First-principles data

r2SCAN+rVV10 run on Cu2ZnI2Cl4 (space group P2) finished: ΔHf = -0.62 eV per atom
PET-OMAD-S (machine-learned potential) run on rock-salt LaTe (space group Fm-3m) finished: modulus of rigidity (Hill average) = 14.88 GPa, Hill-averaged Young's modulus = 41.98 GPa, elastic stiffness c11 = 164.5 GPa, elastic stiffness c12 = 35.17 GPa, elastic stiffness c44 = 1.74 GPa, ν_VRH = 0.411